Experiments find that HgBa2CaCu2O6 (P4/mmm, 12 atoms per cell, annealed in O2) has a unit cell volume of 189.5 Å³.